Computed values

compound  symmetry  method  volume of the unit cell (6 atoms) [Å³]  volume per atom [Å³]
Ti4RhPd  P4/mmm, no. 123  DFT-r2SCAN  93.42  15.57